Computed values

With HSE06+SOC, we obtain for electrons in the conduction band of CaIn2S4 (Cccm) a highest power factor over relaxation time (300 K) of 13 ×10¹⁰ W/(m K² s), a highest power factor over relaxation time (600 K) of 29 ×10¹⁰ W/(m K² s) and a highest power factor over relaxation time (900 K) of 41 ×10¹⁰ W/(m K² s).

Calculations on Ra4PbO5 (I4) with r²SCAN yield a r2SCAN gap without the coupling of 2.85 eV.